Computed values

We ran DFT (r2SCAN) on FeRh6Pt2 in No. 136 and found that its sizes of spin moments (with spin-orbit coupling, Fe) is 3.39 μB.